DFT results

Formula  Space group  Theory  Plasma frequency [eV]  RMS Fermi velocity [×10⁵ m/s]  ρλ [×10⁻¹⁶ Ω m²]  Plasma frequency along the direction where it is lowest [eV]  Maximum Drude plasma frequency [eV]  Product of bulk resistivity and mean free path (ρ0λ) along the optimal axis [×10⁻¹⁶ Ω m²]
Mg2Zn2Ga7  No. 12  r²SCAN  6.45  9.85  12.6  5.38  6.94  11.3